Formula & Space group & Method & Result \\
\hline
Ag1 Al1 F6 In2 & Fm-3m & PET-MAD-S 1.6 (machine-learned potential) & volume 15 A^3/atom \\
ordered Ga0.25Al1.75O3 & R-3 & DFT (r2SCAN) & lattice thermal conductivity κa at 300 K from r2SCAN BTE calculations 18.51 W m-1 K-1; component of the lattice thermal conductivity tensor along b at 300 K (DFT-r2SCAN, BTE) 18.51 W m-1 K-1; lattice thermal conductivity κL in the c direction at 300 K from the phonon BTE with the r2SCAN functional 20.54 W m-1 K-1; Λ at κ_cum/κL = 0.5 (r2SCAN phonon BTE, 300 K) 97.3 nm; directionally averaged lattice thermal conductivity κl at 300 K for a monoisotopic composition (Peierls–Boltzmann equation, r2SCAN) 19.26 W m-1 K-1; 4-phonon to total scattering rate ratio for heat-carrying modes (phonon BTE, r2SCAN, 300 K) 2.3 % \\
Ba2 Ge1 Pd1 Rh1 & P4/nmm & DFT (r2SCAN) & ε1 at 633 nm 4.0; imaginary permittivity ε″ at 633 nm 12 \\
Rh5Pt & Amm2 & DFT (r2SCAN) & partial DOS of Rh 4d states at EF per eV and Rh atom 1.74; partial DOS of Pt 5d states at EF per eV and Pt atom 1.14 \\